crystal & symmetry & functional & result \\
\hline
Ag₇Co & Fmmm & DFT (PBEsol) & v_t (polycrystal) 1.927 km s⁻¹; θ_D from elastic constants 256.5 K \\
GeSe2 & Pa-3 & r2SCAN+rVV10 & v_t (polycrystal) 1.309 km s⁻¹; θ_D from elastic constants 151.6 K \\
Sn₄Co₃ & R-3m & r2SCAN meta-GGA & v_t (polycrystal) 1.949 km s⁻¹; θ_D from elastic constants 254.3 K \\
Zn₄SeS₃F₄ & P1 & PET-MAD-S 1.6+D3(BJ) (machine-learned potential) & v_t (polycrystal) 1.799 km s⁻¹; θ_D from elastic constants 221.9 K \\
Ni₃MnMg₂ & P6₃/mmc & r2SCAN meta-GGA & v_t (polycrystal) 3.275 km s⁻¹; θ_D from elastic constants 456.1 K \\
Rh₁₂NbHf₃ & Im-3m & PET-OMAD-S (machine-learned potential) & v_t (polycrystal) 2.988 km s⁻¹; θ_D from elastic constants 405.7 K \\
RuCoCaGe₂ & C2 & SevenNet-0 (machine-learned potential) & v_t (polycrystal) 2.174 km s⁻¹; θ_D from elastic constants 279.9 K \\
SnCu₂BeSe₂S₂ & C2 & DFT (PBEsol) & v_t (polycrystal) 2.538 km s⁻¹; θ_D from elastic constants 314.2 K \\
NiVC & P-62m & DFT (PBEsol) & v_t (polycrystal) 4.319 km s⁻¹; θ_D from elastic constants 694.9 K \\
ordered Sr₀.₂₅Ca₀.₇₅ClBr & Cm & DFT (PBEsol) & v_t (polycrystal) 1.926 km s⁻¹; θ_D from elastic constants 209.5 K \\
Bi₂Mg₄Ba₄SbAsH₄ & Pm & DFT (PBEsol) & v_t (polycrystal) 2.065 km s⁻¹; θ_D from elastic constants 234.9 K; hole effective mass (harmonic mean over directions) 0.320 m0 \\
ordered ZnAl₀.₅In₁.₅SiN₄ & C2 & SevenNet-0+D3(BJ) (machine-learned potential) & v_t (polycrystal) 3.608 km s⁻¹; θ_D from elastic constants 520.7 K \\
InTlIr₄U₄ & P4/m & PET-OMat-S (machine-learned potential) & v_t (polycrystal) 1.619 km s⁻¹; θ_D from elastic constants 196.7 K \\
Rh₉CrV₂ & P4/mmm & r2SCAN meta-GGA & v_t (polycrystal) 3.805 km s⁻¹; θ_D from elastic constants 528.1 K \\
Ca₄GeTeSe₄ & I4/m & PET-OMAD-S (machine-learned potential) & v_t (polycrystal) 2.666 km s⁻¹; θ_D from elastic constants 298.0 K \\
K₃Rb₂CsTeS₂Se₃ & P1 & PET-MAD-S 1.6 (machine-learned potential) & v_t (polycrystal) 1.633 km s⁻¹; θ_D from elastic constants 161.0 K \\